Calculated properties

[DFT (r2SCAN)] LiPdBe₂ in No. 225: magnetic moment = 0.00 μB/atom
[DFT (r2SCAN)] CdZn₃Se₄ in No. 215: Frohlich coupling (hole) = 0.97, Frohlich coupling (electron) = 0.40
[DFT (r2SCAN)] Co₃Rh₂Ir₄ in No. 12 (remark: metallic, and in good metals electrons carry most of the heat): bulk over shear modulus = 1.90, longitudinal sound speed = 5.44 km/s, transverse sound speed = 3.03 km/s, mean sound speed = 3.37 km/s, Debye temperature = 426 K, minimum lattice thermal conductivity = 1.1 W/(m K)
[SevenNet-l3i5 (machine-learned potential)] AlAsO4 in C2221, -3% biaxial strain in the (001) plane: energy relative to the unstrained cell = 3.969 meV/atom, mean in-plane stress, positive in tension = -1.333 GPa
[DFT (r2SCAN)] IrPtCuAl in No. 216, neutral iridium-site vacancy, 32-atom cell: mean outward shift of the defect site's first shell of neighbours = -0.085 Å, largest shift of a host atom = 0.127 Å
[r2SCAN+rVV10] amorphous Ta71Ge5Te24 oxide (remark: a learned potential made the glass): harmonic heat capacity (500 K) = 0.369 J/(g K), harmonic heat capacity (600 K) = 0.382 J/(g K)
[DFT (r2SCAN)] Al₅AsSb₄ in No. 160: lowest optical phonon at the zone centre (negative if imaginary) = 40.93 cm⁻¹
[hybrid DFT (HSE06)] Zn₂SnSiP₄ in No. 82, aluminum at the silicon position: transition level above valence band (0/-1) = 0.04 eV, transition level below conduction band (0/-1) = 1.91 eV
[r2SCAN+rVV10] a-Al₀.₄₈La₀.₂₃B₀.₁₆Si₀.₁₃O₀.₉₃₅N₀.₄₂ (remark: a learned potential made the glass): density = 3.985 g/cm³, Young's modulus = 116.229 GPa, mean coordination of the cations = 4.685, mean bond length = 2.024 Å, formation energy = -2.609 eV/atom
[r2SCAN+rVV10] CaLa2GaN in P4/mmm: absorption of a small sphere in water (400 to 700 nm) = 20 μm²/μm³, absorption of a small sphere in water (700 to 1350 nm) = 5.9 μm²/μm³
[DFT (r2SCAN)] La₆CoRhIr₂ in No. 146: field gradient Vzz (Co) = -2.40 ×10²¹ V/m², field gradient's asymmetry (Co) = 0.00, quadrupole coupling size (Co) = 24.4 MHz, highest NQR line (Co) = 5.22 MHz, field gradient Vzz (Rh) = -6.22 ×10²¹ V/m², field gradient's asymmetry (Rh) = 0.00
[r2SCAN+U] GdMnGe2O7 in Cmme, at 600 K: frequency below which heat is carried (50%) = 66 cm-1, frequency below which heat is carried (90%) = 269 cm-1
[SG4] SrPt₃Ga₂ in No. 191, neutral interstitial hydrogen atom, 36-atom cell, from the pure elements (remark: doubtful: it includes the strain energy of another functional's geometry): formation energy = 0.17 eV
[r2SCAN+rVV10] C₁₆H₂₂N₂O₂₀P₄Zn₃ in No. 2: mean Bader charge (N) = -1.36 e, mean Bader charge (H) = 0.35 e, mean Bader charge (Zn) = 1.43 e, mean Bader charge (C) = 0.27 e, mean Bader charge (P) = 3.61 e, mean Bader charge (O) = -1.39 e
[MACE-MPA-0 (machine-learned potential)] CaMgP in I4/mmm: bulk modulus = 52 GPa
[r2SCAN+rVV10 shifted to the HSE06 gap] TiTeSe₄ in No. 10: refractive index at 589 nm (along c) = 2.54, refractive index at 589 nm (along b) = 2.79, refractive index at 589 nm (along a) = 3.91